When Pd4Pt2Au3 (space group C2/m) is calculated with r2SCAN, the calculated band gap with SOC is 0.00 eV. We ran HSE06 on LiZn4AuSi4F30 (space group P-1) and found that its calculated band gap with SOC is 3.69 eV. We ran HSE06 on a configurationally random alloy of YNiSb0.486Bi0.514 (space group F-43m) and found that its calculated band gap with SOC is 0.30 eV and its calculated Eg bowing factor is 0.01 eV. When calcium iridium germanide (CaIrGe2) (space group Immm) is calculated with r2SCAN, the calculated band gap with SOC is 0.00 eV.